Simulation summary

| Crystal | Space group | System | Functional | Result |
|---|---|---|---|---|
| yttrium copper arsenide (YCuAs₂) | I4/mmm, #139 | - | DFT (r2SCAN) | nearest-neighbour bond length d(Cu–As) 2.49 Å; As–As nearest-neighbor distance 2.74 Å; nearest-neighbour bond length d(Y–As) 2.94 Å |
| strontium iron nitride (Sr₃FeN₃) | Cmcm, #63 | at 600 K | DFT (r2SCAN) | phonon frequency at 50% of cumulative κ_lat (grain size 100 nm) 59 1/cm; phonon frequency at 90% of cumulative κ_lat (grain size 100 nm) 162 1/cm |
| calcium mercury cadmium fluoride (CaHg₂CdF₈) | I4̄m2, #119 | - | DFT (r2SCAN) | electron occupation of the 5d subshell per mercury atom 9.9; Hg 5d-band center vs. VBM (occupied states) -3.27 eV; electron occupation of the 4d subshell per cadmium atom 10; Cd 4d-band center vs. VBM (occupied states) -5.05 eV; electron occupation of the 2p subshell per fluorine atom 5.7; F 2p-band center vs. VBM (occupied states) -2.04 eV |
| rock-salt KI(110)/monoclinic HfO₂(101̄) heterojunction | - | - | r2SCAN+rVV10 with HSE06 band edges | valence band offset of KI with respect to HfO₂ 1.60 eV; conduction band offset of KI with respect to HfO₂ 0.646 eV |